Simulation summary

hexagonal Ba3 N1 Sn1 in P63/mmc was studied in r2SCAN+rVV10, where its density equals 5.37 g cm⁻³, its ΔE vs. competing phases equals 12 meV atom⁻¹, its E_coh per atom equals 3.77 eV atom⁻¹ and its electronic DOS g(E_F) equals 0.65 per eV per atom.
ZrP2S6 in P42/m was studied in r2SCAN+D4, where its density equals 2.67 g cm⁻³ and its ΔE vs. competing phases equals -15 meV atom⁻¹.
Within r2SCAN meta-GGA, tetragonal B2 Be2 Ni1 in I4/mmm is found to have a density of 4.21 g cm⁻³, an E_coh per atom of 4.64 eV atom⁻¹ and an electronic DOS g(E_F) of 0.30 per eV per atom.
Within r2SCAN+rVV10, monoclinic ordered Ga0.2Al0.8As in Cc is found to have a density of 4.04 g cm⁻³, a ΔE vs. competing phases of 10 meV atom⁻¹ and an E_coh per atom of 3.90 eV atom⁻¹.
Within r2SCAN meta-GGA, trigonal Ag1 Lu1 Se2 in P3m1 is found to have a density of 7.16 g cm⁻³ and an E_coh per atom of 4.40 eV atom⁻¹. In experiments on Ag1 Lu1 Se2 (orthorhombic, AgErSe2 type, P212121), the density is 7.64 g/cm³ (X-ray density).
tetragonal La1 Nb1 O4 in I41/a was studied in r2SCAN meta-GGA, where its density equals 5.78 g cm⁻³ and its E_coh per atom equals 7.05 eV atom⁻¹. Experimentally, La1 Nb1 O4 (monoclinic, C2/c) has a density of 5.906 g/cm³ (powder, X-ray density, XRD unit cell).
monoclinic B2 Li3 O6 Sc1 in C2 was studied in DFT (PBEsol), where its density equals 2.69 g cm⁻³.
Within r2SCAN meta-GGA, orthorhombic Ni1 Os1 Re2 in Cmcm is found to have a density of 19.24 g cm⁻³, an E_coh per atom of 7.05 eV atom⁻¹ and an electronic DOS g(E_F) of 0.53 per eV per atom.